Simulation summary

HgMg2Se4Zn (space group No. 121) | r2SCAN+rVV10 and r2SCAN (remark: signs depend on the cell's orientation) | piezo coefficient d14: -8.2 pC/N | piezo coefficient d36: -9.1 pC/N
ordered NiGa0.25Al0.75 (space group No. 146) | r²SCAN | 15 component of the elastic stiffness tensor in Voigt notation: 0.0 GPa
AlBN2 (space group No. 115) | r²SCAN | lowest optical-branch frequency at the BZ center (negative for an imaginary mode): 446.0 cm⁻¹ | directionally averaged lattice thermal conductivity κ_L at 300 K: 96.31 W/m-K | in-plane (⊥ c) lattice thermal conductivity at 300 K: 104.0 W/m-K | κ_L,c(300 K): 81.01 W/m-K | average lattice thermal conductivity of the isotopically pure crystal at 300 K: 98.83 W/m-K
Ba2FeO4 (space group P21/c) | r2SCAN+U | K/μ: 2.15 | longitudinal speed of sound: 4.39 km s⁻¹ | S-wave velocity V_S: 2.35 km s⁻¹ | average sound velocity: 2.62 km s⁻¹ | T_D: 304 K | κ_L,min: 0.76 W/m-K
Ga2O3(100) [C2/m] on Ga4GeO8(001) [C2/m] | r2SCAN+rVV10 with HSE06 band edges | ΔE_v (Ga2O3 relative to Ga4GeO8): -0.18 eV | ΔE_c (Ga2O3 relative to Ga4GeO8): -0.26 eV
Sr2ScSbO6 (space group P21/c), holes | r2SCAN+SOC | largest ratio of power factor to scattering time at 300 K: 29 ×10¹⁰ W/(m K² s) | largest ratio of power factor to scattering time at 600 K: 45 ×10¹⁰ W/(m K² s) | largest ratio of power factor to scattering time at 900 K: 50 ×10¹⁰ W/(m K² s)
Pd2RbSe3 (space group No. 166) | r2SCAN+rVV10 | nearest-neighbour Pd–Se distance: 2.45 Å | nearest-neighbour Rb–Pd distance: 3.42 Å
(SrxCa1−x)2SiO4 (x = 0.375) (space group No. 14), random alloy | r²SCAN | mixing enthalpy ΔH_mix: 13.0 meV/atom | interaction parameter Ω: 0.194 eV per shared site | theoretical density: 3.81 g cm⁻³ | excess volume over the linear Vegard interpolation between end members: 0.6 %